Simulation summary

Compound; Space group; Theory; Net moment [μB/formula unit]
Y4CuTe4; P-43m; r²SCAN+rVV10; 0.00